WMoGe$_{2}$Si$_{2}$ [Amm2, orthorhombic] was studied in PET-OMAD-S (machine-learned potential), where its volume of the unit cell equals 338.0 Å³, its number of atoms in the cell equals 24 and its volume per atom equals 14.08 Å³.

Within MACE-MPA-0 (machine-learned potential), Ni$_{3}$Cu$_{3}$Sn$_{2}$ [Pm, monoclinic] is found to have a volume of the unit cell of 108.5 Å³, a number of formula units Z of 1 and a volume per atom of 13.56 Å³.

Hf$_{2}$TiN$_{2}$ [P2/m, monoclinic] was studied in GGA-PBE, where its volume of the unit cell (Z = 2) equals 130.3 Å³.

Ca$_{2}$MgBe$_{6}$Al$_{3}$P$_{9}$ [P6$_{3}$, hexagonal] was studied in r²SCAN, where its volume of the unit cell (Z = 2) equals 718.6 Å³.

Ca$_{2}$YMg [P4mm, tetragonal] was studied in r²SCAN, where its volume of the unit cell equals 139.7 Å³ and its number of atoms in the cell equals 4.

Hg$_{2}$SnGeSb$_{4}$ [I$\bar{4}$, tetragonal] was studied in HSE, where its volume of the unit cell equals 528.8 Å³, its number of formula units Z equals 2 and its volume per atom equals 33.05 Å³.

Within PET-OMat-S (machine-learned potential), HfTiMo2W2O18 [I4mm] is found to have a volume of the unit cell (48 atoms) of 712.3 Å³ and a volume per atom of 14.84 Å³.

RbIrS$_{2}$ [R$\bar{3}$m, rhombohedral] was studied in r²SCAN, where its volume of the unit cell (hexagonal axes, Z = 3) equals 252.9 Å³ and its volume per atom equals 21.08 Å³.

Within SevenNet-0 (machine-learned potential), Ba$_{3}$Sc$_{2}$O$_{6}$ [I4/mmm, tetragonal] is found to have a volume of the unit cell (Z = 2) of 380.3 Å³.

Within GGA-PBEsol, Al$_{2}$Ga$_{3}$P$_{5}$ [R3m, rhombohedral] is found to have a volume of the unit cell (hexagonal axes) of 607.2 Å³, a number of formula units Z of 3 and a volume per atom of 20.24 Å³.

Within SG4, BeAgAuGeS$_{4}$ [I$\bar{4}$, tetragonal] is found to have a volume of the unit cell of 303.2 Å³, a number of formula units Z of 2 and a volume per atom of 18.95 Å³.

CaHfZr$_{2}$C$_{2}$N$_{2}$ [R3m, rhombohedral] was studied in r²SCAN, where its volume of the unit cell (hexagonal axes) equals 313.2 Å³ and its number of atoms in the cell equals 24.